According to HSE06+D3, a sheet of ZrPtSe4 (space group C2/m) (2 layers) has a cleavage energy E$_{cl}$ of 0.26 J/m². According to HSE06+D3, a freestanding sheet of AsS$_2$Sb$_2$ (space group No. 12) (2 layers) has a cleavage energy E$_{cl}$ of 0.43 J/m². At the rVV10 level, a freestanding sheet of BiPd$_5$Se$_2$ (space group No. 139) (2 layers) shows a cleavage energy E$_{cl}$ of 0.62 J/m². According to r2SCAN+D3(BJ), a freestanding sheet of NiSTe (space group No. 156) (2 layers) has a cleavage energy E$_{cl}$ of 0.80 J/m². According to r2SCAN+rVV10, a freestanding sheet of GeSe$_2$Sn (space group No. 11) (2 layers) has a cleavage energy E$_{cl}$ of 0.49 J/m². According to r2SCAN+rVV10, a sheet of PbMnBr4 (space group P2/m) (1 layer) has a cleavage energy E$_{cl}$ of 0.18 J/m². According to PET-MAD-S 1.6+D3(BJ) (machine-learned potential), a sheet of TaMo3ReS10 (space group Cm) (1 layer) has a cleavage energy E$_{cl}$ of 0.49 J/m². According to MACE-MPA-0+D3(BJ) (machine-learned potential), a freestanding sheet of Ga$_2$InSe$_2$Te (space group No. 8) (2 layers) has a cleavage energy E$_{cl}$ of 0.32 J/m².